Computed values

Q: What does r2SCAN give for Mg<sub>2</sub>P<sub>3</sub>Sr<sub>2</sub> (C2/m)?
A: The phonon entropy S<sub>ph</sub>(50 K) is 16.1 J/(mol K), the phonon entropy S<sub>ph</sub>(100 K) is 60.9 J/(mol K), the phonon entropy S<sub>ph</sub>(200 K) is 144.9 J/(mol K), the phonon entropy S<sub>ph</sub>(298 K) is 205.8 J/(mol K), the phonon entropy S<sub>ph</sub>(600 K) is 322.0 J/(mol K) and the phonon entropy S<sub>ph</sub>(1000 K) is 410.2 J/(mol K).

Task: estimate the r2SCAN+U result for BaCo<sub>2</sub>O<sub>8</sub>P<sub>2</sub> (P2<sub>1</sub>/c).
Answer: phonon entropy S<sub>ph</sub>(50 K) 30 J/(mol K), phonon entropy S<sub>ph</sub>(100 K) 87 J/(mol K), phonon entropy S<sub>ph</sub>(200 K) 187 J/(mol K), phonon entropy S<sub>ph</sub>(298 K) 268 J/(mol K), phonon entropy S<sub>ph</sub>(600 K) 448 J/(mol K) and phonon entropy S<sub>ph</sub>(1000 K) 601 J/(mol K)

Task: estimate the r2SCAN+rVV10 result for ordered Ga<sub>0.2</sub>Al<sub>0.8</sub>Sb (Imm2).
Answer: phonon entropy S<sub>ph</sub>(50 K) 9.4 J/(mol K), phonon entropy S<sub>ph</sub>(100 K) 24.4 J/(mol K), phonon entropy S<sub>ph</sub>(200 K) 49.2 J/(mol K), phonon entropy S<sub>ph</sub>(298 K) 66.6 J/(mol K), phonon entropy S<sub>ph</sub>(600 K) 100.0 J/(mol K) and phonon entropy S<sub>ph</sub>(1000 K) 125.0 J/(mol K)

Q: What does r2SCAN+U give for CaFeO<sub>12</sub>P<sub>3</sub>Sn (R3c)?
A: The phonon entropy S<sub>ph</sub>(50 K) is 22 J/(mol K), the phonon entropy S<sub>ph</sub>(100 K) is 81 J/(mol K), the phonon entropy S<sub>ph</sub>(200 K) is 205 J/(mol K), the phonon entropy S<sub>ph</sub>(298 K) is 310 J/(mol K), the phonon entropy S<sub>ph</sub>(600 K) is 553 J/(mol K) and the phonon entropy S<sub>ph</sub>(1000 K) is 760 J/(mol K).

Task: estimate the r2SCAN+rVV10 result for Hg<sub>2</sub>MgSSe<sub>2</sub> (Cmc2<sub>1</sub>).
Answer: phonon entropy S<sub>ph</sub>(50 K) 61.8 J/(mol K), phonon entropy S<sub>ph</sub>(100 K) 118.8 J/(mol K), phonon entropy S<sub>ph</sub>(200 K) 200.4 J/(mol K), phonon entropy S<sub>ph</sub>(298 K) 255.0 J/(mol K), phonon entropy S<sub>ph</sub>(600 K) 356.4 J/(mol K) and phonon entropy S<sub>ph</sub>(1000 K) 432.6 J/(mol K)

Task: estimate the r2SCAN+rVV10 result for B<sub>2</sub>S<sub>3</sub> (P2<sub>1</sub>/c).
Answer: phonon entropy S<sub>ph</sub>(50 K) 14.5 J/(mol K), phonon entropy S<sub>ph</sub>(100 K) 37.0 J/(mol K), phonon entropy S<sub>ph</sub>(200 K) 75.0 J/(mol K), phonon entropy S<sub>ph</sub>(298 K) 106.0 J/(mol K), phonon entropy S<sub>ph</sub>(600 K) 176.0 J/(mol K) and phonon entropy S<sub>ph</sub>(1000 K) 234.5 J/(mol K)
In the lab, B2S3 (phase not stated) shows a standard entropy of 22 cal/(mol K) (298 K).

Task: estimate the r2SCAN+U result for rutile NiF2 (P42/mnm).
Answer: phonon entropy S<sub>ph</sub>(50 K) 3.0 J/(mol K), phonon entropy S<sub>ph</sub>(100 K) 14.1 J/(mol K), phonon entropy S<sub>ph</sub>(200 K) 41.7 J/(mol K), phonon entropy S<sub>ph</sub>(298 K) 64.5 J/(mol K), phonon entropy S<sub>ph</sub>(600 K) 111.9 J/(mol K) and phonon entropy S<sub>ph</sub>(1000 K) 148.8 J/(mol K)
When it is measured, the standard entropy is 73.6 J/(mol K) (298 K).

Task: estimate the r2SCAN+U result for Na2Mn(SO4)2·4H2O (P21/c).
Answer: phonon entropy S<sub>ph</sub>(50 K) 32 J/(mol K), phonon entropy S<sub>ph</sub>(100 K) 115 J/(mol K), phonon entropy S<sub>ph</sub>(200 K) 268 J/(mol K), phonon entropy S<sub>ph</sub>(298 K) 392 J/(mol K), phonon entropy S<sub>ph</sub>(600 K) 680 J/(mol K) and phonon entropy S<sub>ph</sub>(1000 K) 938 J/(mol K)

Task: estimate the r2SCAN+rVV10 result for SSe<sub>2</sub>Zr (P2<sub>1</sub>/m).
Answer: phonon entropy S<sub>ph</sub>(50 K) 16.4 J/(mol K), phonon entropy S<sub>ph</sub>(100 K) 46.4 J/(mol K), phonon entropy S<sub>ph</sub>(200 K) 97.2 J/(mol K), phonon entropy S<sub>ph</sub>(298 K) 132.8 J/(mol K), phonon entropy S<sub>ph</sub>(600 K) 200.0 J/(mol K) and phonon entropy S<sub>ph</sub>(1000 K) 250.4 J/(mol K)

Q: What does r2SCAN+rVV10 give for MnGaSe3 (Cmc21)?
A: The phonon entropy S<sub>ph</sub>(50 K) is 24.5 J/(mol K), the phonon entropy S<sub>ph</sub>(100 K) is 68.0 J/(mol K), the phonon entropy S<sub>ph</sub>(200 K) is 136.5 J/(mol K), the phonon entropy S<sub>ph</sub>(298 K) is 182.5 J/(mol K), the phonon entropy S<sub>ph</sub>(600 K) is 267.5 J/(mol K) and the phonon entropy S<sub>ph</sub>(1000 K) is 330.5 J/(mol K).

Q: What does r2SCAN+rVV10 give for AgBr<sub>5</sub>CaK<sub>2</sub> (Cmc2<sub>1</sub>)?
A: The phonon entropy S<sub>ph</sub>(50 K) is 90.9 J/(mol K), the phonon entropy S<sub>ph</sub>(100 K) is 199.8 J/(mol K), the phonon entropy S<sub>ph</sub>(200 K) is 339.3 J/(mol K), the phonon entropy S<sub>ph</sub>(298 K) is 424.8 J/(mol K), the phonon entropy S<sub>ph</sub>(600 K) is 580.5 J/(mol K) and the phonon entropy S<sub>ph</sub>(1000 K) is 694.8 J/(mol K).

Q: What does r2SCAN+U give for Ca<sub>3</sub>MnO<sub>8</sub>Sr<sub>4</sub> (R-3m)?
A: The phonon entropy S<sub>ph</sub>(50 K) is 29 J/(mol K), the phonon entropy S<sub>ph</sub>(100 K) is 106 J/(mol K), the phonon entropy S<sub>ph</sub>(200 K) is 274 J/(mol K), the phonon entropy S<sub>ph</sub>(298 K) is 403 J/(mol K), the phonon entropy S<sub>ph</sub>(600 K) is 662 J/(mol K) and the phonon entropy S<sub>ph</sub>(1000 K) is 862 J/(mol K).

Q: What does r2SCAN+rVV10 give for ordered SrSe<sub>0.2</sub>S<sub>0.8</sub> (C2/m)?
A: The phonon entropy S<sub>ph</sub>(50 K) is 6.6 J/(mol K), the phonon entropy S<sub>ph</sub>(100 K) is 23.6 J/(mol K), the phonon entropy S<sub>ph</sub>(200 K) is 51.2 J/(mol K), the phonon entropy S<sub>ph</sub>(298 K) is 69.6 J/(mol K), the phonon entropy S<sub>ph</sub>(600 K) is 103.6 J/(mol K) and the phonon entropy S<sub>ph</sub>(1000 K) is 128.8 J/(mol K).

Task: estimate the r2SCAN result for ZnPdPt2O6 (Cmmm).
Answer: phonon entropy S<sub>ph</sub>(50 K) 12 J/(mol K), phonon entropy S<sub>ph</sub>(100 K) 46 J/(mol K), phonon entropy S<sub>ph</sub>(200 K) 118 J/(mol K), phonon entropy S<sub>ph</sub>(298 K) 182 J/(mol K), phonon entropy S<sub>ph</sub>(600 K) 327 J/(mol K) and phonon entropy S<sub>ph</sub>(1000 K) 448 J/(mol K)

Task: estimate the r2SCAN result for La2O2(O2) (C2/m).
Answer: phonon entropy S<sub>ph</sub>(50 K) 9.6 J/(mol K), phonon entropy S<sub>ph</sub>(100 K) 37.8 J/(mol K), phonon entropy S<sub>ph</sub>(200 K) 98.4 J/(mol K), phonon entropy S<sub>ph</sub>(298 K) 145.2 J/(mol K), phonon entropy S<sub>ph</sub>(600 K) 239.4 J/(mol K) and phonon entropy S<sub>ph</sub>(1000 K) 313.8 J/(mol K)

Task: estimate the r2SCAN result for Pd3B (Pnma).
Answer: phonon entropy S<sub>ph</sub>(50 K) 11.6 J/(mol K), phonon entropy S<sub>ph</sub>(100 K) 40.4 J/(mol K), phonon entropy S<sub>ph</sub>(200 K) 88.4 J/(mol K), phonon entropy S<sub>ph</sub>(298 K) 122.8 J/(mol K), phonon entropy S<sub>ph</sub>(600 K) 188.4 J/(mol K) and phonon entropy S<sub>ph</sub>(1000 K) 238.4 J/(mol K)

Q: What does r2SCAN+U give for F<sub>6</sub>MnV (P-1)?
A: The phonon entropy S<sub>ph</sub>(50 K) is 17.6 J/(mol K), the phonon entropy S<sub>ph</sub>(100 K) is 58.4 J/(mol K), the phonon entropy S<sub>ph</sub>(200 K) is 136.8 J/(mol K), the phonon entropy S<sub>ph</sub>(298 K) is 199.2 J/(mol K), the phonon entropy S<sub>ph</sub>(600 K) is 325.6 J/(mol K) and the phonon entropy S<sub>ph</sub>(1000 K) is 424.0 J/(mol K).

Task: estimate the r2SCAN result for BiO<sub>6</sub>RhTi (P312).
Answer: phonon entropy S<sub>ph</sub>(50 K) 12.6 J/(mol K), phonon entropy S<sub>ph</sub>(100 K) 45.0 J/(mol K), phonon entropy S<sub>ph</sub>(200 K) 116.1 J/(mol K), phonon entropy S<sub>ph</sub>(298 K) 179.1 J/(mol K), phonon entropy S<sub>ph</sub>(600 K) 315.9 J/(mol K) and phonon entropy S<sub>ph</sub>(1000 K) 425.7 J/(mol K)

Task: estimate the r2SCAN result for T′-phase CuLa<sub>2</sub>O<sub>4</sub>.
Answer: phonon entropy S<sub>ph</sub>(50 K) 10.5 J/(mol K), phonon entropy S<sub>ph</sub>(100 K) 42.7 J/(mol K), phonon entropy S<sub>ph</sub>(200 K) 112.7 J/(mol K), phonon entropy S<sub>ph</sub>(298 K) 168.0 J/(mol K), phonon entropy S<sub>ph</sub>(600 K) 280.0 J/(mol K) and phonon entropy S<sub>ph</sub>(1000 K) 366.8 J/(mol K)

Q: What does r2SCAN give for Ca<sub>9</sub>In<sub>3</sub>O<sub>2</sub> (C2/m)?
A: The phonon entropy S<sub>ph</sub>(50 K) is 60 J/(mol K), the phonon entropy S<sub>ph</sub>(100 K) is 181 J/(mol K), the phonon entropy S<sub>ph</sub>(200 K) is 368 J/(mol K), the phonon entropy S<sub>ph</sub>(298 K) is 496 J/(mol K), the phonon entropy S<sub>ph</sub>(600 K) is 731 J/(mol K) and the phonon entropy S<sub>ph</sub>(1000 K) is 909 J/(mol K).

Q: What does r2SCAN+U give for CoO<sub>12</sub>P<sub>3</sub>TiZn (R3c)?
A: The phonon entropy S<sub>ph</sub>(50 K) is 22 J/(mol K), the phonon entropy S<sub>ph</sub>(100 K) is 76 J/(mol K), the phonon entropy S<sub>ph</sub>(200 K) is 196 J/(mol K), the phonon entropy S<sub>ph</sub>(298 K) is 301 J/(mol K), the phonon entropy S<sub>ph</sub>(600 K) is 544 J/(mol K) and the phonon entropy S<sub>ph</sub>(1000 K) is 752 J/(mol K).

Task: estimate the r2SCAN result for CuGeO3 (P21/c).
Answer: phonon entropy S<sub>ph</sub>(50 K) 4.0 J/(mol K), phonon entropy S<sub>ph</sub>(100 K) 19.0 J/(mol K), phonon entropy S<sub>ph</sub>(200 K) 55.0 J/(mol K), phonon entropy S<sub>ph</sub>(298 K) 87.5 J/(mol K), phonon entropy S<sub>ph</sub>(600 K) 160.5 J/(mol K) and phonon entropy S<sub>ph</sub>(1000 K) 220.5 J/(mol K)

Q: What does r2SCAN give for H<sub>3</sub>NaNi (Pm-3m)?
A: The phonon entropy S<sub>ph</sub>(50 K) is 2.0 J/(mol K), the phonon entropy S<sub>ph</sub>(100 K) is 13.0 J/(mol K), the phonon entropy S<sub>ph</sub>(200 K) is 38.0 J/(mol K), the phonon entropy S<sub>ph</sub>(298 K) is 59.5 J/(mol K), the phonon entropy S<sub>ph</sub>(600 K) is 114.5 J/(mol K) and the phonon entropy S<sub>ph</sub>(1000 K) is 168.0 J/(mol K).

Task: estimate the r2SCAN result for spodiosite-type AsCa<sub>2</sub>ClO<sub>4</sub>.
Answer: phonon entropy S<sub>ph</sub>(50 K) 11.2 J/(mol K), phonon entropy S<sub>ph</sub>(100 K) 48.0 J/(mol K), phonon entropy S<sub>ph</sub>(200 K) 122.4 J/(mol K), phonon entropy S<sub>ph</sub>(298 K) 180.8 J/(mol K), phonon entropy S<sub>ph</sub>(600 K) 301.6 J/(mol K) and phonon entropy S<sub>ph</sub>(1000 K) 398.4 J/(mol K)

Task: estimate the r2SCAN result for Ta5Ga3 (I4/mcm).
Answer: phonon entropy S<sub>ph</sub>(50 K) 28.0 J/(mol K), phonon entropy S<sub>ph</sub>(100 K) 95.2 J/(mol K), phonon entropy S<sub>ph</sub>(200 K) 204.8 J/(mol K), phonon entropy S<sub>ph</sub>(298 K) 278.4 J/(mol K), phonon entropy S<sub>ph</sub>(600 K) 414.4 J/(mol K) and phonon entropy S<sub>ph</sub>(1000 K) 515.2 J/(mol K)

Q: What does r2SCAN+U give for murdochite-type MnNi<sub>6</sub>O<sub>8</sub> (Fm-3m)?
A: The phonon entropy S<sub>ph</sub>(50 K) is 8 J/(mol K), the phonon entropy S<sub>ph</sub>(100 K) is 46 J/(mol K), the phonon entropy S<sub>ph</sub>(200 K) is 158 J/(mol K), the phonon entropy S<sub>ph</sub>(298 K) is 261 J/(mol K), the phonon entropy S<sub>ph</sub>(600 K) is 489 J/(mol K) and the phonon entropy S<sub>ph</sub>(1000 K) is 672 J/(mol K).

Task: estimate the r2SCAN result for FPrS (P4/nmm).
Answer: phonon entropy S<sub>ph</sub>(50 K) 5.7 J/(mol K), phonon entropy S<sub>ph</sub>(100 K) 23.1 J/(mol K), phonon entropy S<sub>ph</sub>(200 K) 58.5 J/(mol K), phonon entropy S<sub>ph</sub>(298 K) 84.3 J/(mol K), phonon entropy S<sub>ph</sub>(600 K) 134.1 J/(mol K) and phonon entropy S<sub>ph</sub>(1000 K) 171.9 J/(mol K)

Task: estimate the r2SCAN result for La<sub>2</sub>O<sub>12</sub>W<sub>3</sub> (C2/c).
Answer: phonon entropy S<sub>ph</sub>(50 K) 42 J/(mol K), phonon entropy S<sub>ph</sub>(100 K) 122 J/(mol K), phonon entropy S<sub>ph</sub>(200 K) 269 J/(mol K), phonon entropy S<sub>ph</sub>(298 K) 386 J/(mol K), phonon entropy S<sub>ph</sub>(600 K) 634 J/(mol K) and phonon entropy S<sub>ph</sub>(1000 K) 838 J/(mol K)
Measurements on it find a standard entropy of 343 J/(mol K).

Task: estimate the r2SCAN result for Al<sub>2</sub>Er<sub>3</sub> (P4<sub>2</sub>/mnm).
Answer: phonon entropy S<sub>ph</sub>(50 K) 31.0 J/(mol K), phonon entropy S<sub>ph</sub>(100 K) 79.5 J/(mol K), phonon entropy S<sub>ph</sub>(200 K) 150.0 J/(mol K), phonon entropy S<sub>ph</sub>(298 K) 196.5 J/(mol K), phonon entropy S<sub>ph</sub>(600 K) 281.5 J/(mol K) and phonon entropy S<sub>ph</sub>(1000 K) 344.5 J/(mol K)

Task: estimate the r2SCAN result for La<sub>3</sub>N<sub>2</sub>Sb (Pmmn).
Answer: phonon entropy S<sub>ph</sub>(50 K) 31.2 J/(mol K), phonon entropy S<sub>ph</sub>(100 K) 81.0 J/(mol K), phonon entropy S<sub>ph</sub>(200 K) 156.0 J/(mol K), phonon entropy S<sub>ph</sub>(298 K) 207.6 J/(mol K), phonon entropy S<sub>ph</sub>(600 K) 306.6 J/(mol K) and phonon entropy S<sub>ph</sub>(1000 K) 382.2 J/(mol K)

Task: estimate the r2SCAN result for CuF<sub>6</sub>Zn (R-3).
Answer: phonon entropy S<sub>ph</sub>(50 K) 12.0 J/(mol K), phonon entropy S<sub>ph</sub>(100 K) 48.0 J/(mol K), phonon entropy S<sub>ph</sub>(200 K) 125.6 J/(mol K), phonon entropy S<sub>ph</sub>(298 K) 188.0 J/(mol K), phonon entropy S<sub>ph</sub>(600 K) 315.2 J/(mol K) and phonon entropy S<sub>ph</sub>(1000 K) 414.4 J/(mol K)

Task: estimate the r2SCAN result for B1 CrN.
Answer: phonon entropy S<sub>ph</sub>(50 K) 0.4 J/(mol K), phonon entropy S<sub>ph</sub>(100 K) 3.6 J/(mol K), phonon entropy S<sub>ph</sub>(200 K) 15.8 J/(mol K), phonon entropy S<sub>ph</sub>(298 K) 28.4 J/(mol K), phonon entropy S<sub>ph</sub>(600 K) 57.6 J/(mol K) and phonon entropy S<sub>ph</sub>(1000 K) 81.8 J/(mol K)
When it is measured, the standard entropy is 37.4 J/(mol K) (298 K).